Simulation summary

| Compound | Symmetry | Functional | Remark | Result |
|---|---|---|---|---|
| orthorhombic As$_{2}$CaPd | Cmcm, no. 63 | r2SCAN meta-GGA | - | field gradient Vzz (Ca) 0.73 ×10²¹ V/m²; field gradient's asymmetry (Ca) 0.64; quadrupole coupling size (Ca) 0.718 MHz; highest NQR line (Ca) 0.147 MHz |
| AgCo2GaTe4 | I-42m | SevenNet-0 (machine-learned potential) | not the ground state | shear modulus (Hill average) 14.98 GPa; Young's modulus (Hill average) 40.85 GPa; elastic constant C11 66.89 GPa; elastic constant C12 44.42 GPa; elastic constant C13 42.78 GPa; elastic constant C33 58.35 GPa |
| cubic Na(110) on top of monoclinic Ta$_{2}$Te$_{3}$(20$\bar{1}$) | - | r2SCAN+rVV10 | - | work of separation 0.973 J/m²; shortest distance across 3.11 Å; contact potential -1.92 eV |
| hexagonal AlCr$_{2}$GePt$_{2}$ | P$\bar{6}$m2, no. 187 | r2SCAN+DMFT at 600 K with a fixed double counting, paramagnetic, with an assumed rate for phonons | - | resistivity at 600 K by DMFT 119 μΩ cm; Seebeck coefficient at 600 K by DMFT 3 μV/K |
| tetragonal BaCu$_{2}$O$_{2}$(100) on top of orthorhombic BiTaO$_{4}$(010) | - | r2SCAN+rVV10 | - | work of separation 0.97 J/m²; shortest distance across 1.87 Å; interface dipole -0.08 eV |
| monoclinic AgB$_{4}$FO$_{6}$ | C2, no. 5 | r2SCAN+rVV10 | - | calculated least direct gap 3.91 eV |
| orthorhombic Ir$_{3}$Mg$_{2}$Y$_{3}$Zn | Amm2, no. 38 | r2SCAN meta-GGA | - | field gradient Vzz (Mg) -0.86 ×10²¹ V/m²; field gradient's asymmetry (Mg) 0.44; quadrupole coupling size (Mg) 4.14 MHz; highest NQR line (Mg) 1.20 MHz; field gradient Vzz (Zn) 2.44 ×10²¹ V/m²; field gradient's asymmetry (Zn) 0.67 |
| rhombohedral AlCuRu$_{2}$Sc$_{4}$ | R$\bar{3}$m, no. 166 | r2SCAN meta-GGA | - | mean Bader charge (Sc) 1.48 e; mean Bader charge (Ru) -2.06 e; mean Bader charge (Cu) -1.14 e; mean Bader charge (Al) -0.65 e |